Within r2SCAN, rhombohedral Ag6SbF12 [R-3] is found to have an energy above hull of 34 meV/atom, a cohesive energy of 3.20 eV/atom, a states at Fermi level of 0.35 per eV per atom, an unenhanced Sommerfeld coefficient of 15.6 mJ/(mol K²), a density of 5.51 g/cm³ and a formation energy with spin-orbit coupling of -1.600 eV/atom.

hexagonal Zr6NiS2 (zirconium nickel sulfide) [P-62m] was studied in r2SCAN, where its energy above hull equals 83 meV/atom, its cohesive energy equals 5.83 eV/atom, its states at Fermi level equals 0.52 per eV per atom, its unenhanced Sommerfeld coefficient equals 11.07 mJ/(mol K²) and its density equals 6.72 g/cm³.

Within r2SCAN, tetragonal LaZrTaIr2 intermetallic [I-4m2] is found to have an energy above hull of 7 meV/atom, a cohesive energy of 7.14 eV/atom, a states at Fermi level of 0.55 per eV per atom, an unenhanced Sommerfeld coefficient of 6.45 mJ/(mol K²), a density of 12.05 g/cm³ and a formation energy with spin-orbit coupling of -0.779 eV/atom.

tetragonal MgFeIr4Ga2 intermetallic [P4/mmm] was studied in r2SCAN, where its energy above hull equals 0.0 meV/atom, its cohesive energy equals 5.53 eV/atom, its states at Fermi level equals 0.16 per eV per atom, its unenhanced Sommerfeld coefficient equals 3.04 mJ/(mol K²), its density equals 14.84 g/cm³ and its formation energy with spin-orbit coupling equals -0.439 eV/atom.

Fe2TiAl [Fm-3m] was studied in r2SCAN, where its energy above hull equals 40 meV/atom, its states at Fermi level equals 0.57 per eV per atom, its unenhanced Sommerfeld coefficient equals 5.40 mJ/(mol K²) and its density equals 6.26 g/cm³.

Within r2SCAN, orthorhombic Mo3MnB4 (molybdenum manganese boride) [Pmm2] is found to have an energy above hull of 10 meV/atom, a cohesive energy of 6.11 eV/atom, a states at Fermi level of 0.32 per eV per atom, an unenhanced Sommerfeld coefficient of 6.08 mJ/(mol K²) and a density of 8.07 g/cm³.

hexagonal Y6FeBi2 intermetallic [P-62m] was studied in r2SCAN+rVV10, where its energy above hull equals 15 meV/atom, its cohesive energy equals 4.53 eV/atom, its states at Fermi level equals 0.63 per eV per atom, its unenhanced Sommerfeld coefficient equals 13.32 mJ/(mol K²), its density equals 6.61 g/cm³ and its formation energy with spin-orbit coupling equals -0.501 eV/atom.

rhombohedral LaPt9In2 intermetallic [R-3m] was studied in r2SCAN, where its energy above hull equals 105 meV/atom, its cohesive energy equals 5.56 eV/atom, its states at Fermi level equals 0.50 per eV per atom, its unenhanced Sommerfeld coefficient equals 14.3 mJ/(mol K²), its density equals 16.1 g/cm³ and its formation energy with spin-orbit coupling equals -0.541 eV/atom.

tetragonal Y2Pd2Sn intermetallic [P4/mbm] was studied in r2SCAN, where its energy above hull equals 0.0 meV/atom, its cohesive energy equals 4.90 eV/atom, its states at Fermi level equals 0.50 per eV per atom, its unenhanced Sommerfeld coefficient equals 5.90 mJ/(mol K²), its density equals 7.72 g/cm³ and its formation energy with spin-orbit coupling equals -0.961 eV/atom.

cubic Th6OsCl15 (thorium osmium chloride) [Im-3m] was studied in r2SCAN+rVV10, where its energy above hull equals 1 meV/atom, its cohesive energy equals 5.27 eV/atom, its states at Fermi level equals 0.33 per eV per atom, its unenhanced Sommerfeld coefficient equals 16.9 mJ/(mol K²), its density equals 5.00 g/cm³ and its formation energy with spin-orbit coupling equals -2.248 eV/atom.

tetragonal ScZr2TiBi2 intermetallic [I4mm] was studied in r2SCAN, where its energy above hull equals 85 meV/atom, its cohesive energy equals 4.52 eV/atom, its states at Fermi level equals 0.82 per eV per atom, its unenhanced Sommerfeld coefficient equals 11.52 mJ/(mol K²), its density equals 8.07 g/cm³ and its formation energy with spin-orbit coupling equals -0.381 eV/atom.

Within r2SCAN, Mg2Zn4Ga3 [P-1] is found to have an energy above hull of 59 meV/atom, a cohesive energy of 2.03 eV/atom, a states at Fermi level of 0.27 per eV per atom, an unenhanced Sommerfeld coefficient of 5.67 mJ/(mol K²) and a density of 5.70 g/cm³.